Formula	Space group	Theory	Result
K3MnCl5	I4/mcm	PET-OMat-S (machine-learned potential)	cell volume V (36 atoms) 1078 Å³
Cd2Hg2ZnTe5	I-4m2	r²SCAN	unit-cell volume 678.9 Å³; number of formula units Z 2; volume per atom 33.94 Å³